Calculated properties

molybdenite (MoS2) in P63/mmc, Ta_{Mo}–P_{S} complex by DFT-r2SCAN -> lowest energy found at a separation of 3.98 Å relative to the nearest-neighbor pair (charge state -2) -0.37 eV, lowest energy found at a separation of 4.61 Å relative to the nearest-neighbor pair (charge state -2) -0.63 eV, lowest energy found at a separation of 5.08 Å relative to the nearest-neighbor pair (charge state -2) -0.38 eV
zinc-blende AlAs in F-43m, Be on Al's site next to a vacancy of As by DFT-r2SCAN -> lowest energy found at a separation of 4.71 Å relative to the nearest-neighbor pair (charge state +2) 0.65 eV
Si, C_{Si}–Al_{Si} complex by DFT-r2SCAN -> lowest energy found at a separation of 3.85 Å relative to the nearest-neighbor pair (charge state -1) 0.66 eV, lowest energy found at a separation of 4.52 Å relative to the nearest-neighbor pair (charge state -1) 0.76 eV, lowest energy found at a separation of 5.45 Å relative to the nearest-neighbor pair (charge state -1) 0.73 eV
rutile TiO2, Vac_{O}–Ga_{Ti} complex by DFT-r2SCAN (remark: sensitive to the host's soft mode) -> lowest energy found at a separation of 3.49 Å relative to the nearest-neighbor pair (charge state +1) 0.28 eV, lowest energy found at a separation of 3.56 Å relative to the nearest-neighbor pair (charge state +1) 0.26 eV, lowest energy found at a separation of 4.08 Å relative to the nearest-neighbor pair (charge state +1) 0.37 eV, lowest energy found at a separation of 4.52 Å relative to the nearest-neighbor pair (charge state +1) 0.23 eV, lowest energy found at a separation of 4.57 Å relative to the nearest-neighbor pair (charge state +1) 0.29 eV